Computed values

| crystal | symmetry | method | remark | result |
|---|---|---|---|---|
| CoFeMn2 | I4/mmm | GGA-PBEsol | doubtful; another spin order may be lower | net magnetic moment 0.75 μB per formula unit |
| hedenbergite (FeCaSi2O6) | - | r²SCAN+U | - | total spin moment per formula unit 0.00 μB |
| HgCa7Sr8O16 | Fmmm | r²SCAN0 | - | net magnetic moment 0.00 μB per formula unit |
| Np3YH8 | Pm-3m | GGA-PBEsol | another spin order may be lower | total spin moment 11.84 μB per formula unit |
| CrCu2GeSe4 | I-42m | r²SCAN | another spin order may be lower | total magnetic moment 4.0 μB per formula unit |
| NiV3S6 | R-3 | HSE | doubtful; another spin order may be lower | total spin moment 3.00 μB per formula unit |
| Ga2Hg3S6 | C2 | r²SCAN | - | net magnetic moment 0.00 μB per formula unit |
| WCrF6 | R3 | r²SCAN+U | - | magnetic moment 0.00 μB per formula unit |
| GaCo4Fe7 | P-1 | r²SCAN | - | net magnetic moment 26.35 μB/formula unit |
| Sm2MgPtO6 | P21/c | r²SCAN | 4f moments left out | net moment per formula unit 0.00 μB |
| Mo3N4 | Pmma | r²SCAN | - | net magnetic moment 0.00 μB per formula unit |
| Al2ZnO4 spinel | Fd-3m | r²SCAN+rVV10 | - | magnetic moment 0.00 μB per formula unit |
| ScSr2SbO6 | C2/m | GGA-PBEsol | - | magnetic moment 0.00 μB/formula unit |
| V5PtZn2 | P-4m2 | r²SCAN | the magnetic order is undecided | total spin moment 0.38 μB/formula unit |
| Fe4GdB4 | P42/n | PBE+U | another spin order may be lower | net moment per formula unit 6.13 μB |
| IrNdSi3 | I4mm | r²SCAN | 4f moments left out | total magnetic moment per formula unit 0.00 Bohr magnetons |